Simulation summary

Formula & Space group & Method & Unit cell volume [Å³] & Number of formula units Z \\
\hline
MnLi$_2$SeO$_6$ & Pnn2, no. 34 & PBE+U & 191.6 & 2 \\